## quadruple perovskite Fe4Cu3TmO12 (Im-3)
r2SCAN+U results
maximum phonon frequency: 647 cm^-1
mean phonon frequency: 361 cm^-1
Debye temperature from the mean phonon frequency: 692 K
largest gap in the vibrational density of states (VDOS): 21 cm^-1
vibrational energy at 0 K: 67.1 meV atom⁻¹
constant-volume specific heat (Cv, 298 K): 0.490 J/g·K